TaMo8 (I4/mmm), +2.25% shear strain between [001] and [100] | MACE-MPA-0 (machine-learned potential) | min. optical phonon freq. at Γ (imag. as negative): 125.9 cm⁻¹
double perovskite Ba$_{2}$ScNbO$_{6}$, P = 4 GPa | PBEsol | min. optical phonon freq. at Γ (imag. as negative): 80.19 cm⁻¹ | mean κ$_{lat}$ (T = 300 K): 6.523 W/m·K | average lattice thermal conductivity of the isotopically pure crystal at room temperature: 6.539 W/m·K
rhombohedral CaReF$_{6}$ (#148), under biaxial strain of -1% in the (11$\bar{2}$0) plane | HSEsol | min. optical phonon freq. at Γ (imag. as negative): 42.15 cm⁻¹
trigonal GaAl$_{2}$PSb$_{2}$ (#156), under biaxial strain of +3.6% in the (0001) plane | PBEsol | min. optical phonon freq. at Γ (imag. as negative): 45.25 cm⁻¹ | mean κ$_{lat}$ (T = 300 K): 10.87 W/m·K | lattice contribution to the thermal conductivity normal to the c axis at room temperature: 10.79 W/m·K | lattice thermal conductivity κ$_{L}$ along c at room temperature: 11.02 W/m·K | average lattice thermal conductivity of the isotopically pure crystal at room temperature: 11.02 W/m·K